DFT results

At the LDA level, NiV2O6 (space group #12) (remark: other calculations of this phase find no net moment) shows a total spin moment per formula unit of 2.00 μB.

At the r2SCAN+rVV10 level, EuY2O4 (space group Fd-3m) shows a total spin moment per formula unit of 0.00 μB.

According to HSE06, beta-MgMoO4 has a total spin moment per formula unit of 0.00 μB.

At the r²SCAN level, covellite CuS shows a total spin moment per formula unit of 0.00 μB.

At the r²SCAN level, Na3Sc2(PO4)3 (space group #155) shows a total spin moment per formula unit of 0.00 μB.

At the GGA-PBEsol level, VSe (space group #194) (remark: not the ground state) shows a total spin moment per formula unit of 2.09 μB.

According to GGA-PBEsol, MnPtGe (space group #187) has a total spin moment per formula unit of 3.52 μB.

At the r²SCAN level, Lu7Ru2Te2 (space group #44) shows a total spin moment per formula unit of 1.05 μB.

According to r2SCAN+U+rVV10, AlV2F12 (space group #4) (remark: the magnetic order is undecided) has a total spin moment per formula unit of 1.00 μB.

At the HSE06 level, YPS4 (space group #142) shows a total spin moment per formula unit of 0.00 μB.

According to r2SCAN+U, MgFe(CO3)2 (space group R-3) (remark: the magnetic order is undecided) has a total spin moment per formula unit of 0.00 μB.

According to r²SCAN, Cd2Sn2Sb3P (space group #5) has a total spin moment per formula unit of 0.00 μB.